{"compound": "CrB4", "space_group": "Pnnm", "method": "r2SCAN", "ħω_p [eV]": 2.2, "rms Fermi velocity [×10⁶ m/s]": 0.43, "density of states at the Fermi level for both spins [per eV per atom]": 0.07, "electron-phonon interaction constant λel-ph": 0.10, "transport EPC parameter": 0.11, "energy below which phonons contribute 50% of the transport coupling constant λtr [meV]": 55}
{"compound": "LuB₂C₂", "space_group": "P4/mbm, No. 127", "method": "r2SCAN", "ħω_p [eV]": 5.3, "rms Fermi velocity [×10⁶ m/s]": 0.81, "density of states at the Fermi level for both spins [per eV per atom]": 0.16, "electron-phonon interaction constant λel-ph": 0.57, "transport EPC parameter": 0.60, "energy below which phonons contribute 50% of the transport coupling constant λtr [meV]": 35}
{"compound": "NbAu₂", "space_group": "P6/mmm, No. 191", "method": "PBEsol with spin–orbit coupling", "ħω_p [eV]": 4.7, "rms Fermi velocity [×10⁶ m/s]": 0.70, "ħω_ln [meV]": 16, "α²F(ω)/ω-weighted RMS phonon energy [meV]": 18, "EPC constant λ × second moment of the phonon energy ⟨ω²⟩ [meV²]": 71, "energy below which phonons contribute 50% of the EPC constant λ [meV]": 19}
{"compound": "Pr₃Cu₄Sn₄", "space_group": "Immm, No. 71", "method": "r2SCAN", "ħω_p [eV]": 3.0, "rms Fermi velocity [×10⁶ m/s]": 0.60, "ħω_ln [meV]": 12, "α²F(ω)/ω-weighted RMS phonon energy [meV]": 14, "EPC constant λ × second moment of the phonon energy ⟨ω²⟩ [meV²]": 34, "energy below which phonons contribute 50% of the EPC constant λ [meV]": 12}
{"compound": "La₃Ir₂B₂N₃", "space_group": "I4/mmm, No. 139", "method": "r2SCAN", "ħω_p [eV]": 3.2, "rms Fermi velocity [×10⁶ m/s]": 0.50, "density of states at the Fermi level for both spins [per eV per atom]": 0.24, "electron-phonon interaction constant λel-ph": 0.45, "transport EPC parameter": 0.41, "energy below which phonons contribute 50% of the transport coupling constant λtr [meV]": 21}
{"compound": "CaMn3V4O12", "space_group": "Im-3", "method": "PBEsol", "majority-spin plasma energy [eV]": 2.0, "majority-spin density of states at the Fermi level [per eV per atom]": 0.42, "EPC constant λ (majority spin)": 0.58, "majority-spin transport electron-phonon coupling constant": 0.62, "minority-spin plasma energy [eV]": 0.80, "Fermi-level DOS of minority-spin electrons [per eV per atom]": 0.065}
{"compound": "Sc₃Ni₆Al₂", "space_group": "Im3̄m, No. 229", "method": "r2SCAN", "ħω_p [eV]": 2.3, "rms Fermi velocity [×10⁶ m/s]": 0.23, "ħω_ln [meV]": 22, "α²F(ω)/ω-weighted RMS phonon energy [meV]": 24, "EPC constant λ × second moment of the phonon energy ⟨ω²⟩ [meV²]": 130, "energy below which phonons contribute 50% of the EPC constant λ [meV]": 22}
{"compound": "BaPdSb₂", "space_group": "Cmcm, No. 63", "method": "PBEsol with spin–orbit coupling", "Drude plasma frequency in the a direction [eV]": 3.6, "plasma frequency along the b axis [eV]": 2.0, "plasma frequency ωp along c [eV]": 4.1}